First-principles data

With r2SCAN, we obtain for Ti₅Al₂C₃ MAX phase a pressure coefficient dω/dp of the highest optical phonon of 3.8 cm-1/GPa, a mode gamma of the highest-energy phonon of 0.90, a lowest mode Grüneisen parameter γ_i, excluding modes below 50 cm-1 of 0.9 and a B of 158 GPa.

Calculations on AgCuAl₂O₄ (P6̄m2, no. 187) with r2SCAN yield a pressure coefficient dω/dp of the highest optical phonon of 4.8 cm-1/GPa, a mode gamma of the highest-energy phonon of 1.01, a lowest mode Grüneisen parameter γ_i, excluding modes below 50 cm-1 of -2.5 and a B of 176 GPa.

With r2SCAN, we obtain for Ca₂PtGe₃ (P6/mmm, no. 191) a pressure coefficient dω/dp of the highest optical phonon of 5.3 cm-1/GPa, a mode gamma of the highest-energy phonon of 1.27, a lowest mode Grüneisen parameter γ_i, excluding modes below 50 cm-1 of 0.5 and a B of 62 GPa.

Calculations on CeCoGeH (P4/nmm, no. 129) with r2SCAN yield a pressure coefficient dω/dp of the highest optical phonon of 13.2 cm-1/GPa, a mode gamma of the highest-energy phonon of 0.98, a lowest mode Grüneisen parameter γ_i, excluding modes below 50 cm-1 of 0.68 and a B of 66 GPa.

Calculations on BaGa₄O₇ (P6₃/m, no. 176) with r2SCAN yield a pressure coefficient dω/dp of the highest optical phonon of 9.5 cm-1/GPa, a mode gamma of the highest-energy phonon of 1.75, a lowest mode Grüneisen parameter γ_i, excluding modes below 50 cm-1 of -0.33 and a B of 150 GPa.

Calculations on ScMnGe (P-62m) with r2SCAN yield a pressure coefficient dω/dp of the highest optical phonon of 5.0 cm-1/GPa, a mode gamma of the highest-energy phonon of 1.78, a lowest mode Grüneisen parameter γ_i, excluding modes below 50 cm-1 of 0.8 and a B of 92 GPa.